Simulation summary

Li7TaO6 (R3) by hybrid DFT (HSE06) → unit cell volume (hexagonal axes, Z = 3) 384.0 Å³, volume per atom 9.144 Å³